First-principles data

Zr$_3$Re$_2$ [I4/mmm, tetragonal] by r2SCAN -> unit cell volume (10 atoms) 191.0 Å³, volume per atom 19.10 Å³
GaSCl [P2$_1$/m, monoclinic] by optPBE-vdW -> unit cell volume 152.2 Å³, number of atoms in the cell 6
SrMgAu$_2$ [P4/mmm, tetragonal] by LDA -> unit cell volume (Z = 1) 84.02 Å³
ZrTiSb$_2$O [C2/m, monoclinic] by HSE06 -> unit cell volume (Z = 4) 428.8 Å³
Al$_6$PAs$_5$ [P3m1, trigonal] by PET-OMat-S (machine-learned potential) -> unit cell volume (12 atoms) 277.0 Å³, volume per atom 23.08 Å³
GeSiO4 [C2] by PBE -> unit cell volume 389.0 Å³, number of formula units Z 4
As5N2S8Br5 [P1] by r2SCAN+D4 -> unit cell volume 557.8 Å³, number of formula units Z 1, volume per atom 27.89 Å³
delta-TiCu [P4/mmm] by OFR2 -> unit cell volume 27.61 Å³, number of formula units Z 1, volume per atom 13.81 Å³
Sc$_3$Ni$_4$Ge$_2$Si$_2$ [Immm, orthorhombic] by r2SCAN -> unit cell volume 321.0 Å³, number of formula units Z 2
Y$_2$PdGe [Amm2, orthorhombic] by LDA -> unit cell volume (8 atoms) 172.3 Å³
LuScSe2 [P-3m1] by PBEsol -> unit cell volume (Z = 4) 329.4 Å³, volume per atom 20.59 Å³
Ni$_3$O$_4$ [Fd$\bar{3}$m, cubic] by PET-MAD-S 1.6 (machine-learned potential) -> unit cell volume (56 atoms) 516.8 Å³, volume per atom 9.228 Å³
HfSiC$_2$ [Pmc2$_1$, orthorhombic] by r2SCAN50 -> unit cell volume 98.85 Å³, number of formula units Z 2
MgPd$_3$Ni$_2$ [P$\bar{3}$m1, trigonal] by r2SCAN+rVV10 -> unit cell volume 81.50 Å³, number of formula units Z 1
SiC [Imm2] by r2SCAN -> unit cell volume 130.7 Å³, number of formula units Z 6, volume per atom 10.89 Å³
TaNb$_3$ [Pm$\bar{3}$n, cubic] by r2SCAN -> unit cell volume 148.1 Å³, number of atoms in the cell 8
Mg$_2$TiO$_3$ [R3m, rhombohedral] by r2SCAN -> unit cell volume (hexagonal axes, 18 atoms) 168.5 Å³
Ta$_2$TeSe$_8$ [I422, tetragonal] by r2SCAN+rVV10 -> unit cell volume 1151 Å³, number of formula units Z 4
BaCaTi$_2$O$_6$ [Imm2, orthorhombic] by rigid-ion Morse (force field) (remark: doubtful) -> unit cell volume (20 atoms) 243.2 Å³, volume per atom 12.16 Å³
Sr$_4$CuAuSb$_2$ [P4/mmm, tetragonal] by PBEsol -> unit cell volume (Z = 1) 233.0 Å³
MgNb$_2$Rh$_3$ [P4/mmm, tetragonal] by r2SCAN -> unit cell volume 92.69 Å³, number of atoms in the cell 6
zirconium orthogermanate (ZrGeO$_4$) [P$\bar{4}$m2, tetragonal] by PBE -> unit cell volume (Z = 1) 65.67 Å³
Ba$_7$SrNb$_{16}$O$_{48}$ [Fmm2, orthorhombic] by r2SCANh -> unit cell volume (288 atoms) 3951 Å³, volume per atom 13.72 Å³
Au5Al3 [Cmmm] by PET-OMat-S (machine-learned potential) (remark: doubtful: it relaxed to a cell whose proportions differ from the given one's by over 8%) -> unit cell volume (Z = 2) 270.2 Å³, volume per atom 16.89 Å³
yttrium monoaluminate (YAlO$_3$) [R$\bar{3}$c, rhombohedral] by BLYP -> unit cell volume (hexagonal axes) 323.3 Å³, number of formula units Z 6, volume per atom 10.78 Å³
Mo4MgGeC2 [P-6m2] by PBEsol -> unit cell volume (Z = 1) 108.7 Å³
LaRu$_3$Si$_2$ [Imma, orthorhombic] by r2SCAN -> unit cell volume (24 atoms) 396.2 Å³
2H-tantalum(IV) telluride by r2SCAN -> unit cell volume 174.7 Å³, number of formula units Z 2, volume per atom 29.12 Å³
chalcopyrite GaAlAs$_2$ by PBEsol -> unit cell volume (16 atoms) 364.3 Å³, volume per atom 22.77 Å³
TiTcPdAl [F$\bar{4}$3m, cubic] by WC -> unit cell volume 228.1 Å³, number of formula units Z 4
LaScNi$_2$Ga$_2$ [P$\bar{3}$m1, trigonal] by r2SCAN -> unit cell volume (6 atoms) 110.2 Å³
NiAs-type magnesium selenide by PET-OMat-S (machine-learned potential) -> unit cell volume (Z = 2) 83.87 Å³